CrPt2CoO4 in C2/m, No. 12
functional: SevenNet-0 (machine-learned potential)
remark: doubtful: it relaxed to a cell whose proportions differ from the given one's by over 8%
cell volume: 191.0 Å³
number of formula units Z: 2
volume per atom: 11.94 Å³

Zr5As4 in P63/mcm
functional: r²SCAN
unit cell volume: 339.5 Å³
number of atoms in the cell: 18
volume per atom: 18.86 Å³